According to DFT (r2SCAN), BaPt2GeSb in P2_1/m has a cell volume V (10 atoms) of 226.6 Å³.
According to DFT (PBEsol), Rb4AuBr2Cl in P2/m has a cell volume V (8 atoms) of 311.5 Å³.